crystal; symmetry; theory; result
Ba2W3S8; P321; r²SCAN+rVV10; "volume of the conventional unit cell 319.3 Å³; number of atoms in the cell 13; volume per atom 24.56 Å³"
BaSrTiF6; C2/m; r²SCAN+U; "unit cell volume 591.8 Å³; number of formula units Z 4"